First-principles data

## NbV2B4 (Immm)
r2SCAN results
real part of the dielectric function at 633 nm: -0.78
Im(ε) at 633 nm: 20

## monoclinic NiP4 (P21/c)
r2SCAN results
real part of the dielectric function at 633 nm: 7.3
Im(ε) at 633 nm: 8.7

## trigonal Sr3Au2Zn2P4 (P-3m1)
r2SCAN results
real part of the dielectric function at 633 nm: 15
Im(ε) at 633 nm: 3.9

## hexagonal CuSnP (P-6m2)
r2SCAN results
real part of the dielectric function at 633 nm: 3.4
Im(ε) at 633 nm: 55

## orthorhombic ZrSn2 (Fddd)
r2SCAN results
real part of the dielectric function at 633 nm: 5.2
Im(ε) at 633 nm: 22

## VMo2Cr (F-43m)
r2SCAN results
real part of the dielectric function at 633 nm: 0.34
Im(ε) at 633 nm: 37

## tetragonal LaPdAl3 (I-4m2)
r2SCAN results
real part of the dielectric function at 633 nm: 2.5
Im(ε) at 633 nm: 17

## monoclinic Ra2NiSb2 (C2/m)
r²SCAN+rVV10 results
real part of the dielectric function at 633 nm: 3.0
Im(ε) at 633 nm: 9.3

## CaRh6Se8 (R-3)
r2SCAN results
real part of the dielectric function at 633 nm: 2.6
Im(ε) at 633 nm: 18

## orthorhombic Sr2Ag3 (Cmcm)
r2SCAN results
real part of the dielectric function at 633 nm: -8.0
Im(ε) at 633 nm: 11

## tetragonal Ca2ScAu2 (P4/mbm)
r2SCAN results
real part of the dielectric function at 633 nm: -9.3
Im(ε) at 633 nm: 15

## cubic ZrNi4Cd (F-43m)
r2SCAN results
real part of the dielectric function at 633 nm: -8.2
Im(ε) at 633 nm: 18

## trigonal Mg2RhZn6 (P-3m1)
r2SCAN results
real part of the dielectric function at 633 nm: -13
Im(ε) at 633 nm: 18

## KCu6P2 (P4/mmm)
r2SCAN results
real part of the dielectric function at 633 nm: 2.0
Im(ε) at 633 nm: 10

## tetragonal Ca2CuZn (P4/mmm)
r2SCAN results
real part of the dielectric function at 633 nm: -3.3
Im(ε) at 633 nm: 5.7

## tetragonal ThPt2B2C (I4/mmm)
r2SCAN results
real part of the dielectric function at 633 nm: 2.3
Im(ε) at 633 nm: 13